compound	space group	system	method	calculated Eg [eV]
K2SeCl4I2	I4/mmm	-	HSE06	2.05
Sc2NiSi	P21/m	-	r2SCAN	0.00
Sc2InAlN4	Pm	+0.5% biaxial strain in the (010) plane	MN15	4.46
Bi2ScInO6	R3	-	HSE06	4.16
hexagonal La2O2S	-	-	HSE06	4.11
Zr(TeO3)2	P21	-	DD-r²SCANH with spin-orbit coupling	6.23
AlBN2	R3m	at 5 GPa	DD-RSH-CAM	5.05
BaCuGaF6	C2	-	HSE06	3.38
Hf(SO4)2	Pnma	-	HSE06	6.25
Ba4Zr3TiO12	P4/mmm	at 6 GPa	HSE03	3.02
Ba3Mg4La	P4/mmm	-	PBEsol	0.00
SrPb3Br8	R-3m	-	HSE06	3.66
LiSb3O4Br2	Amm2	-2% biaxial strain in the (100) plane	DD-RSH-CAM	2.87
Sc2GaAl2N5	R3m	-	r2SCAN	1.07
SrAuAs	P-6m2	-1.2% biaxial strain in the (0001) plane	TM	0.00
YAsTe	Pnma	-	r²SCANh	0.66
LaYTe6	Amm2	-	HSE06	0.00
Ag3Sc3HfSe8	R-3m	-	HSE06	1.72
K3Rh2IrSe6	C2/m	-	HSE06	1.75
Cs2La2HfSe6	C2/m	-	r²SCAN+rVV10	2.21
Sr3P3O10Cl	Pnma	-	HSE06	7.04
Rb2KCuO2	Pnnm	-	HSE06	2.79
Mn2AuS4	Fd-3m	-	HSE06	0.00
FrAuTl2	Cmcm	-	HSE06	0.00
Cs4UO2(CO3)3	C2/c	-	HSE06	4.18
AlSe	R-3m	-	PBEsol0	2.58
WC-type TaC	P-6m2	-	HSE06	0.00
NaZnHP2O7	P-1	-	r2SCAN	5.50
WSi2P4	P21/m	-	HSE06	0.00
Rb2AuCl	R-3m	-	HSE06	3.22
Ga2Al2PAs3	P3m1	-	LC-ωPBE	6.20
La7TcBr12	R-3	-	HSE06	0.39